a-Ta<sub>0.53</sub>Si<sub>0.25</sub>Sr<sub>0.22</sub>O<sub>2.045</sub> | r2SCAN+rVV10 (remark: a learned potential made the glass) | ρ: 5.934 g cm⁻³ | Young's modulus: 71.800 GPa | average number of nearest neighbors per cation: 5.591 | bond length (mean): 2.092 angstrom | formation energy: -3.092 eV per atom
Ca2Zn(PO4)2·2H2O in P-1 | DFT (r2SCAN) | V/N: 9.7 Å^3/atom
Ru<sub>8</sub>Si in No. 12 | DFT (PBEsol) (remark: doubtful: it relaxed to a cell whose proportions differ from the given one's by over 8%) | computed band gap: 0.00 eV
double perovskite O<sub>6</sub>SbSr<sub>2</sub>Y | DFT (r2SCAN) | formation energy from the elements: -2.94 eV per atom
Ir<sub>7</sub>La<sub>3</sub>Rh<sub>2</sub> in No. 166 | DFT (r2SCAN) | imaginary part of the interband dielectric function at 3 eV: 18 | imaginary part of the interband dielectric function at 5 eV: 8.9
Ag<sub>2</sub>BaBr<sub>8</sub> in No. 97, [110] axis strained uniaxially by -1% | DFT (PBEsol) | lattice constant a: 7.587 angstrom | c-axis lattice parameter: 11.85 angstrom | mass density: 4.831 g cm⁻³ | ⟨d<sub>NN</sub>⟩: 2.575 angstrom | shortest Ag–X distance (X in the first shell): 2.507 angstrom | longest center-to-vertex distance in the Ag coordination polyhedron: 2.514 angstrom
AlCrO<sub>4</sub>Zn in No. 74, calculated at 300 K | r2SCAN+U | phonon frequency below which 50% of the heat is carried for a grain size of 100 nm: 127 cm-1 | phonon frequency below which 90% of the heat is carried for a grain size of 100 nm: 316 cm-1
Fe<sub>4</sub>Ga<sub>9</sub>Sc<sub>11</sub> in No. 65 | DFT (r2SCAN) | magnetic moment per atom: 0.00 μ_B/atom
OScZnZr<sub>2</sub> in No. 123 | DFT (r2SCAN) (remark: metallic, and in good metals electrons carry most of the heat) | B/G ratio: 3.68 | compressional wave velocity: 5.41 km s⁻¹ | v<sub>t</sub>: 2.42 km s⁻¹ | average sound velocity: 2.73 km s⁻¹ | Debye temp.: 317 K | minimum lattice contribution to the thermal conductivity: 0.87 W m⁻¹ K⁻¹
As<sub>4</sub>Ba<sub>3</sub>Cu<sub>4</sub> in No. 12 | DFT (r2SCAN) | 4p-projected electron count per As site in the occupied bands: 4.4 | normalized first moment of the occupied As 4p projected density of states about E<sub>F</sub>: -3.27 eV
Fm-3m Li2S(111) on I4/mmm Ca4P2O(101) | r2SCAN+rVV10 with HSE06 band edges | E<sub>v</sub>(Li<sub>2</sub>S) - E<sub>v</sub>(Ca<sub>4</sub>P<sub>2</sub>O): -1.94 eV | E<sub>c</sub>(Li<sub>2</sub>S) - E<sub>c</sub>(Ca<sub>4</sub>P<sub>2</sub>O): 0.344 eV
O<sub>6</sub>Sc<sub>2</sub>Sr<sub>3</sub> in No. 139, Cl<sub>O</sub>, 4e site at (0, 0, 0.3), most favorable growth conditions for the defect | r2SCAN with HSE06 band edges (remark: further charges may be stable) | energy of formation for net charge +1 with the electron chemical potential at the VBM: -1.85 eV | energy of formation for net charge 0 with the electron chemical potential at the VBM: 1.29 eV
melilite-type Ge<sub>2</sub>OS<sub>6</sub>Sr<sub>2</sub>Zn, calculated at 600 K | DFT (r2SCAN) | lattice thermal conductivity along the a axis: 1.1 W m⁻¹ K⁻¹ | phonon thermal conductivity along b: 1.1 W m⁻¹ K⁻¹ | c-axis lattice thermal conductivity: 1.0 W m⁻¹ K⁻¹
Sc5SiO5 in C2/m | DFT (r2SCAN) | ⟨q<sub>Bader</sub>⟩(Sc): 1.81 e | ⟨q<sub>Bader</sub>⟩(Si): -1.90 e | ⟨q<sub>Bader</sub>⟩(O): -1.43 e
NiPt<sub>8</sub> in No. 139 | DFT (r2SCAN) | ρλ product along the least favorable axis: 8.11 ×10⁻¹⁶ Ω m²
Ca<sub>3</sub>Pt<sub>4</sub>Y in No. 139 | RPBE (remark: −2.25 eV on another face) | sulfur adsorption energy calculated with the RPBE functional: -1.84 eV
CuGa<sub>2</sub>O<sub>4</sub> in No. 141 | r2SCAN+U | maximum integrated spin magnetization within an atomic sphere: 0.74 Bohr magnetons
2H-MoS2 in P63/mmc | r2SCAN+rVV10 | percent expansion of the a axis for 1% volume expansion: 0.07 | relative change in cell parameter c (%) for a relative volume change of 1%: 0.85
CaCr<sub>2</sub>O<sub>8</sub>Y in No. 22 | r2SCAN+U | V<sub>zz</sub> at the Ca nucleus: -0.27 ×10²¹ V/m² | electric field gradient asymmetry η at the calcium nucleus: 0.36 | Ca quadrupolar coupling constant C<sub>Q</sub> (absolute value): 0.271 MHz | highest ν<sub>NQR</sub>(Ca): 0.057 MHz | V<sub>zz</sub> at the Y nucleus: 6.80 ×10²¹ V/m² | electric field gradient asymmetry η at the yttrium nucleus: 0.08
C<sub>2</sub>Ge<sub>2</sub>TaTi<sub>3</sub> in No. 156 | DFT (r2SCAN) | minimum titanium–carbon bond distance d<sub>min</sub>: 2.12 angstrom | minimum tantalum–carbon bond distance d<sub>min</sub>: 2.18 angstrom | minimum titanium–germanium bond distance d<sub>min</sub>: 2.71 angstrom
AlBaSn<sub>3</sub> in No. 107 | DFT (r2SCAN) | imaginary part of the interband dielectric function at 0.5 eV: 39 | imaginary part of the interband dielectric function at 0.75 eV: 11 | imaginary part of the interband dielectric function at 1 eV: 9.4 | imaginary part of the interband dielectric function at 1.25 eV: 13 | imaginary part of the interband dielectric function at 1.5 eV: 20 | imaginary part of the interband dielectric function at 2 eV: 22
NiCu3 in Cmmm | r2SCAN + SOC | spin magnetization μ₀M: 0.09 T
eta-TiNi3 in P63/mmc | DFT (r2SCAN) | electron-phonon coupling strength: 0.08 | percentage of the electron-phonon coupling constant λ from the three lowest branches: 9 % | superconducting critical temperature T<sub>c</sub>: 0.00 K | superconducting critical temperature T<sub>c</sub> (anisotropic calculation): 0.00 K | electronic heat capacity coefficient renormalised by electron-phonon coupling: 1.8 mJ/(K² mol of formula units) | N(E<sub>F</sub>) for both spins: 0.18 per eV per atom
AgGaTe<sub>3</sub> in No. 15 | r2SCAN+rVV10 | ⟨q<sub>Bader</sub>⟩(Ag): 0.15 e | ⟨q<sub>Bader</sub>⟩(Ga): 0.66 e | ⟨q<sub>Bader</sub>⟩(Te): -0.27 e
Ga<sub>4</sub>InN<sub>4</sub>Sb in No. 8 | DFT (r2SCAN) | mass density: 6.446 g cm⁻³ | ⟨d<sub>NN</sub>⟩: 2.041 angstrom | lattice constant a: 11.71 angstrom | unit-cell parameter b: 3.388 angstrom | c-axis lattice parameter: 8.654 angstrom | angle between the a and c axes of the conventional cell: 120.9 °
La2Ir2Ge in C2/c | DFT (r2SCAN) | elastic stiffness constant C<sub>46</sub>: 3.1 GPa
LuOF in P21/c | DFT (r2SCAN) | hole effective mass along the c axis: 1.4 m₀ | hole effective mass along the b axis: 1.5 m₀
2H-Se<sub>2</sub>W, Cl<sub>Se</sub> | hybrid DFT (HSE06) | ZPL energy for hole capture by the 0 charge state: 1.23 eV | d<sub>FC</sub> (hole capture, initial charge state 0): 0.19 eV | average phonon energy ⟨ħω⟩ for hole trapping at a defect of charge 0: 20 meV | S (Huang–Rhys, lower bound) for h⁺ capture at q = 0: 9.2 | classical barrier ΔE<sub>b</sub> for non-radiative hole capture in the 0 charge state: 1.48 eV | PL peak position for radiative hole capture by the 0 charge state: 1.05 eV
CeMnO<sub>4</sub>Rb<sub>2</sub> in No. 10 | r2SCAN+U | computed band gap: 1.56 eV
Tl2Ag2NpS4 in C2/m | DFT (r2SCAN) | V<sub>zz</sub> at the Tl nucleus: -5.73 ×10²¹ V/m² | electric field gradient asymmetry η at the thallium nucleus: 0.02 | V<sub>zz</sub> at the Ag nucleus: 1.54 ×10²¹ V/m² | electric field gradient asymmetry η at the silver nucleus: 0.82
CuIr<sub>2</sub>Y<sub>2</sub> in No. 15 | DFT (r2SCAN) | spectral reflectance R(λ) at 450 nm: 50 % | spectral reflectance R(λ) at 550 nm: 51 % | spectral reflectance R(λ) at 633 nm: 52 % | spectral reflectance R(λ) at 650 nm: 52 %
As<sub>3</sub>La<sub>2</sub>Rh<sub>4</sub>Ti in No. 115 | DFT (r2SCAN) | spectral reflectance R(λ) at 450 nm: 45 % | spectral reflectance R(λ) at 550 nm: 46 % | spectral reflectance R(λ) at 633 nm: 47 % | spectral reflectance R(λ) at 650 nm: 47 %